rev-vdW-DF2 run on HgTaS2 (Aem2) finished: total magnetic moment = 0.00 μB per formula unit